Computed values

1. Bi3O2S3 (I4/mmm): r2SCAN+D4 volume of the conventional unit cell 659.2 Å³, number of formula units Z 4, volume per atom 20.60 Å³